[r²SCAN] GeSi15F64 in #215: unit cell volume = 1235 Å³, number of formula units Z = 1